First-principles data

At the r2SCAN level, InGaS3 (C2/m) shows a unit-cell volume (20 atoms) of 436.9 Å³.